Computed values

- Td-WTe2: r2SCAN+rVV10 mean vibrational wavenumber of the W sublattice 148 cm^-1, mean vibrational wavenumber of the Te sublattice 133 cm^-1